DFT results

formula & space group & case & method & remark & result \\
\hline
PtO2 & Cmce & - & r2SCAN+rVV10 & - & in-plane me* 0.90 m_e; electron effective mass mn* (density of states) 3.2 m_e; Nc at room temperature 1.4e+20 cm^-3; energy difference between the first and second conduction bands 0.50 eV; effective hole mass 4.4 m_e; hole effective mass parallel to the layers 3.0 m_e \\
MgGa7 & Fm-3m & - & r2SCAN & - & volume-normalized absorption cross section of a small nanosphere in water (400–700 nm) 2.4 μm²/μm³; volume-normalized absorption cross section of a small nanosphere in water (700–1350 nm) 0.56 μm²/μm³ \\
Sr2Bi2O2Se3 & C2/m & (0 1 0)-oriented surface, film thickness 8.1 Å & PBEsol & - & E_vac − E_VBM 4.51 eV \\
Cs2AgAuCl6 & I4/mmm & at 300 K & r2SCAN+rVV10 & - & third- to second-order force ratio F3/F2 in percent at classical thermal displacements 24; four-phonon scattering as a percentage of all scattering of heat-carrying phonons 22; off-diagonal contribution to lattice thermal conductivity in percent 20 \\
CdGa3 & Cmmm & - & r2SCAN & doubtful: it relaxed to a cell whose proportions differ from the given one's by over 8% & density of states N(E) averaged over approximately EF ± 0.2 eV 0.343 states/eV per atom; avg. Fermi velocity vF 12.06 10⁵ m/s \\
Cs2ZrCl4Br2 & C2/m & - & PET-OMAD-S (machine-learned potential) & without LO-TO splitting & highest-frequency Γ mode without LO–TO splitting 295 cm^-1 \\
VRh3/Cd2SeTe(001) interface & - & - & r2SCAN & - & interfacial energy per unit area (γ_int) 0.50 J/m2 \\
CaInGe & C2/m & - & r2SCAN & - & elastic stiffness constant C46 -10.5 GPa \\
EuOsGeSi & P21/m & - & r2SCAN & - & theoretical electronic band gap 0.00 eV \\
Ti3Pd4P4 & Pm & - & r2SCAN & - & volume per atom 15.3 Å³ per atom \\
beryllium telluride & P42/mnm & - & PBEsol & - & lowest optical phonon frequency at Γ (imaginary shown as negative) 21.21 cm^-1; mean κ_lat (T = 300 K) 26.00 W/m-K; phonon thermal conductivity κph in the plane normal to c at room temperature 20.39 W/m-K; c-axis lattice thermal conductivity at room temperature 37.22 W/m-K; average lattice thermal conductivity of the isotopically pure crystal at room temperature 31.06 W/m-K \\
Mg3TeO6 & R-3 & O vacancy, site 18f at 0.03 0.2 0.4 & r2SCAN with HSE06 band edges & further charges may be stable & ε(+2/+1) − Ev 2.29 eV; Ec − ε(+2/+1) 2.81 eV; ε(+1/0) − Ev 2.58 eV; donor ionization energy (+1/0) 2.52 eV \\
TiTe5 & Cmcm & - & r2SCAN+D4 & - & incompressibility 24 GPa \\
CaIn & I4/mmm & - & r2SCAN & - & root mean square atomic displacement (Ca, ∥ c, 298 K) 0.123 Å; root-mean-square displacement of calcium perpendicular to the c axis at 298 K 0.112 Å; root mean square atomic displacement (In, ∥ c, 298 K) 0.124 Å; root-mean-square displacement of indium perpendicular to the c axis at 298 K 0.114 Å \\
Cs4Tc6S13 & C2/c & - & r2SCAN+rVV10 & - & electron effective mass mn* (density of states) 21 m_e; Nc at room temperature 2.4e+21 cm^-3; energy difference between the first and second conduction bands 0.00 eV; effective hole mass 2.4 m_e; valence-band density-of-states effective mass 2.8 m_e; effective valence band density of states (300 K) 1.2e+20 cm^-3 \\
Pt3Te2 & Cmcm & - & PBEsol & - & theoretical electronic band gap 0.00 eV \\